Calculations on trigonal IrKIO₆ (P312) with r²SCAN shifted to the HSE06 gap yield a refractive index at 589 nm (E ⊥ c) of 2.11 and an index of refraction for c-polarized light (589 nm) of 1.88. Calculations on orthorhombic K₂AsP₂ (Fmmm) with r²SCAN+rVV10 shifted to the HSE06 gap yield a real part of the refractive index for E ∥ a at 589 nm of 2.51, a refractive index at 589 nm for light polarized along b of 1.94 and an index of refraction for c-polarized light (589 nm) of 4.47. Calculations on trigonal TaPbSbO₆ (P3̄1c) with r²SCAN shifted to the HSE06 gap yield a refractive index at 589 nm (E ⊥ c) of 2.14 and an index of refraction for c-polarized light (589 nm) of 2.09. With r²SCAN+rVV10 shifted to the HSE06 gap, we obtain for rhombohedral AgSrSCl (R3̄m) a refractive index at 589 nm (E ⊥ c) of 2.21 and an index of refraction for c-polarized light (589 nm) of 2.16. Calculations on orthorhombic Ge₄TeSe₃ (Pmn2₁) with r²SCAN+rVV10 shifted to the HSE06 gap yield a real part of the refractive index for E ∥ a at 589 nm of 5.35, a refractive index at 589 nm for light polarized along b of 4.44 and an index of refraction for c-polarized light (589 nm) of 5.54. Calculations on trigonal La₂GeAt₂ (P3̄m1) with r²SCAN+rVV10 shifted to the HSE06 gap yield a refractive index at 589 nm (E ⊥ c) of 2.63 and an index of refraction for c-polarized light (589 nm) of 2.98. With r²SCAN shifted to the HSE06 gap, we obtain for CuAlCl4 (P-42c) a refractive index at 589 nm (E ⊥ c) of 1.73 and an index of refraction for c-polarized light (589 nm) of 1.74. Calculations on triclinic RhK₆F₁₂ (P1̄) with r²SCAN shifted to the HSE06 gap yield a refractive index at 589 nm for light polarized at 36° to a of 1.45, a principal refractive index at 589 nm (axis inclined 36° to c) of 1.54 and a principal refractive index at 589 nm (33° from b) of 1.65.